With r2SCAN+rVV10, we obtain for a CaZrO₃ (001)/NiAl (110) stack (remark: an idealized interface; this method failed its lab check) an inverse interface capacitance with relaxed ions of 0.3 m²/F and an added equivalent oxide thickness with relaxed ions of 0.1 Å.

Calculations on C2/c Y2SiO5(11-1) on Im-3m Mo(110) with r2SCAN+rVV10 (remark: an idealized interface; this method failed its lab check) yield an inverse interface capacitance with relaxed ions of -0.5 m²/F and an added equivalent oxide thickness with relaxed ions of -0.2 Å.

With r2SCAN+rVV10, we obtain for a hexagonal Si₃N₄ (0001)/WSi₂ (110) stack (remark: an idealized interface; this method failed its lab check) an inverse interface capacitance with relaxed ions of -0.2 m²/F and an added equivalent oxide thickness with relaxed ions of -0.1 Å.